With DFT (r2SCAN), we obtain for Zr2As (space group #139) a lattice constant a of 3.943 Å, a unit-cell parameter c of 15.22 Å, a D_calc of 7.223 g/cc, a mean nearest-neighbour (NN) spacing of 2.784 Å, a distance from arsenic to the closest atom in its first coordination shell of 2.782 Å and a first-shell As bond distance (max.) of 2.880 Å.
With DFT (r2SCAN), we obtain for Si at infinite dilution in orthorhombic NiGe (remark: it replaces Ge; with a chemical potential of -0.23 eV for the replaced atom) a solution enthalpy referenced to the pure solute element of -0.58 eV.
Calculations on BeCdGeTe4 (space group I-4) with DFT (r2SCAN) yield a cell volume per atom of 31 Å^3/atom.
With r2SCAN+U+rVV10 shifted to the HSE06 gap, we obtain for Cs2Hg2NiBr8 (space group #2) a calculated absorption onset relative to the band gap of 0.36 eV, a photon energy at which the direct absorption coefficient reaches 10 μm⁻¹ of 3.57 eV, an α_dir(589 nm) of 0.00 per μm and a η_max of an ideal 0.5 μm thick solar cell (direct transitions only) of 2.6 %.